{"compound": "trigonal yttrium rhodium silicide (Y2Rh12Si7)", "space_group": "P-3, No. 147", "system": "XPS Y 3d signal, reference: yttrium, in space group 194", "method": "DFT-r2SCAN", "binding energy relative to the Fermi level [eV]": 156.08, "core-level ΔEb [eV]": 0.28, "initial-state contribution to the binding energy shift [eV]": -0.25, "final-state relaxation component of ΔBE [eV]": 0.53}
{"compound": "orthorhombic IrIn3 intermetallic", "space_group": "Pnma, No. 62", "system": "XPS Ir 4f7/2 signal", "method": "DFT-HSE06", "binding energy relative to the Fermi level [eV]": 59.24}
{"compound": "W3Mo", "space_group": "P4/mmm", "system": "Mo 3d5/2 core level", "method": "DFT-HSE06", "binding energy relative to the Fermi level [eV]": 226.90}
{"compound": "cubic yttrium hexaboride", "space_group": "Pm-3m, No. 221", "system": "XPS Y 3d signal, reference: yttrium, in space group 194", "method": "DFT-r2SCAN", "binding energy relative to the Fermi level [eV]": 157.71, "core-level ΔEb [eV]": 1.91, "initial-state contribution to the binding energy shift [eV]": 2.06, "final-state relaxation component of ΔBE [eV]": -0.15}
{"compound": "A15 Ta3Sn", "system": "XPS Sn 3d5/2 signal", "method": "DFT-HSE06", "binding energy relative to the Fermi level [eV]": 481.77}
{"compound": "tetragonal molybdenum boride (Mo3B2)", "space_group": "P4/mbm, No. 127", "system": "XPS Mo 3d signal, reference: molybdenum, in space group 229", "method": "DFT-r2SCAN", "binding energy relative to the Fermi level [eV]": 227.99, "core-level ΔEb [eV]": 0.09, "initial-state contribution to the binding energy shift [eV]": 0.20, "final-state relaxation component of ΔBE [eV]": -0.11}
{"compound": "pyrochlore bismuth ruthenate", "system": "XPS Bi 4f signal, reference: bismuth, in space group 166", "method": "DFT-r2SCAN", "binding energy relative to the Fermi level [eV]": 158.07, "core-level ΔEb [eV]": 1.07, "initial-state contribution to the binding energy shift [eV]": 0.60, "final-state relaxation component of ΔBE [eV]": 0.47}
{"compound": "hexagonal platinum silicide (Pt2Si3)", "space_group": "P6_3/mmc, No. 194", "system": "XPS Si 2p signal, reference: silicon, in space group 227", "method": "DFT-r2SCAN", "binding energy relative to the Fermi level [eV]": 100.02, "core-level ΔEb [eV]": 1.23, "initial-state contribution to the binding energy shift [eV]": 1.69, "final-state relaxation component of ΔBE [eV]": -0.46}
{"compound": "CdI2-type zirconium ditelluride", "system": "XPS Te 3d signal, reference: NiTe2, in space group 164", "method": "DFT-r2SCAN", "binding energy relative to the Fermi level [eV]": 572.10, "core-level ΔEb [eV]": -0.52, "initial-state contribution to the binding energy shift [eV]": -1.10, "final-state relaxation component of ΔBE [eV]": 0.58}
{"compound": "KHg2-type SrAl2", "system": "XPS Al 2p signal, reference: aluminium, in space group 225", "method": "DFT-r2SCAN", "binding energy relative to the Fermi level [eV]": 72.33, "core-level ΔEb [eV]": -0.37, "initial-state contribution to the binding energy shift [eV]": -0.40, "final-state relaxation component of ΔBE [eV]": 0.03}
{"compound": "tetragonal titanium silicide (Ti3Si)", "space_group": "P4_2/n, No. 86", "system": "XPS Si 2p signal, reference: silicon, in space group 227", "method": "DFT-r2SCAN", "binding energy relative to the Fermi level [eV]": 97.66, "core-level ΔEb [eV]": -1.13, "initial-state contribution to the binding energy shift [eV]": -0.86, "final-state relaxation component of ΔBE [eV]": -0.28}
{"compound": "trigonal strontium aluminum germanide (SrAl2Ge2)", "space_group": "P-3m1, No. 164", "system": "XPS Ge 3d5/2 signal", "method": "DFT-HSE06", "remark": "The crystal has few states at the Fermi level, so the lifted electron may raise that level in the supercell, and the energy with it. In r2SCAN such crystals' lines lay up to 0.8 eV above those with the electron taken out", "binding energy relative to the Fermi level [eV]": 28.34}
{"compound": "Pd3In7", "space_group": "Im-3m", "system": "In 3d core level, reference: indium, in space group 139", "method": "DFT-r2SCAN", "binding energy relative to the Fermi level [eV]": 443.84, "core-level ΔEb [eV]": -0.06, "initial-state contribution to the binding energy shift [eV]": -0.09, "final-state relaxation component of ΔBE [eV]": 0.04}
{"compound": "gamma-trititanium pentoxide", "space_group": "C2/c, No. 15", "system": "XPS O 1s signal, reference: IrO2, in space group 136", "method": "DFT-r2SCAN", "binding energy relative to the Fermi level [eV]": 530.53, "core-level ΔEb [eV]": 0.53, "initial-state contribution to the binding energy shift [eV]": -0.01, "final-state relaxation component of ΔBE [eV]": 0.54}
{"compound": "cubic CrIr3 intermetallic", "space_group": "Pm-3m, No. 221", "system": "XPS Cr 2p signal, reference: chromium, in space group 229", "method": "DFT-r2SCAN", "binding energy relative to the Fermi level [eV]": 573.56, "core-level ΔEb [eV]": -0.70, "initial-state contribution to the binding energy shift [eV]": -0.38, "final-state relaxation component of ΔBE [eV]": -0.32}
{"compound": "tetragonal tungsten digermanide", "space_group": "I4/mmm, No. 139", "system": "XPS W 4f signal, reference: tungsten, in space group 229", "method": "DFT-r2SCAN", "binding energy relative to the Fermi level [eV]": 31.33, "core-level ΔEb [eV]": -0.07, "initial-state contribution to the binding energy shift [eV]": 0.05, "final-state relaxation component of ΔBE [eV]": -0.12}
{"compound": "fluorite-type AuGa2", "system": "XPS Ga 2p signal, reference: gallium, in space group 64", "method": "DFT-r2SCAN", "binding energy relative to the Fermi level [eV]": 1116.67, "core-level ΔEb [eV]": 0.27, "initial-state contribution to the binding energy shift [eV]": 0.09, "final-state relaxation component of ΔBE [eV]": 0.18}